Calculations on Ca4GaSb in P4/mmm, #123 with PET-MAD-S 1.6 (machine-learned potential) yield a unit cell volume (Z = 1) of 202.8 Å³.
With PBE, we obtain for inverse spinel NiIn2S4 in Imma, #74 a unit cell volume of 595.0 Å³ and a number of atoms in the cell of 28.
Calculations on SrGaF5 in Immm, #71 with r2SCAN yield a unit cell volume of 222.3 Å³ and a number of atoms in the cell of 14.
With PBEsol, we obtain for Cu2La2O2SSe in P4mm, #99 a conventional cell volume (8 atoms) of 134.8 Å³.